DFT results

According to r²SCAN, triclinic Mg3Zn3S5Se (P1) has a m_e* of 0.23 m_e.

According to r2SCAN+rVV10, the (10-13) surface of TlBiSe2 (P63/mmc) has a γ_surf of 0.40 J/m2.